1. CuTeSeBr (space group P21/c): r²SCAN+rVV10 cell volume (16 atoms) 429.8 Å³
2. orthorhombic MgGa<sub>2</sub>GeN<sub>4</sub> (space group Pmm2, orthorhombic): DFT (r2SCAN) cell volume (Z = 1) 93.23 Å³, volume per atom 11.65 Å³
3. D022 TaPd<sub>3</sub> (space group I4/mmm, tetragonal): EAM (force field) cell volume (8 atoms) 125.9 Å³, volume per atom 15.73 Å³
4. orthorhombic In<sub>6</sub>P<sub>5</sub>As (space group C222, orthorhombic): DFT (LDA) cell volume (24 atoms) 607.9 Å³